First-principles data

* ZnRbSb in F-43m, No. 216: r2SCAN+D3(BJ) volume of the conventional unit cell 360.9 Å³, number of formula units Z 4
* ZnFe$_3$ in P4/mmm, No. 123: MACE-MPA-0 (machine-learned potential) volume of the conventional unit cell (4 atoms) 48.92 Å³
* PtRu$_3$ in Pm-3m, No. 221: GGA-PBE volume of the conventional unit cell 56.72 Å³, number of atoms in the cell 4
* HgMgS$_2$ in R-3m, No. 166: PET-OMat-S+D3(BJ) (machine-learned potential) volume of the conventional unit cell (hexagonal axes) 282.8 Å³, number of formula units Z 3